First-principles data

KPmSe2 (R-3m)
functional: r2SCAN+rVV10 shifted to the HSE06 gap
index of refraction at 589 nm for light polarized perpendicular to the c-axis: 2.51
refractive index n in the crystallographic c direction at λ = 589 nm: 2.32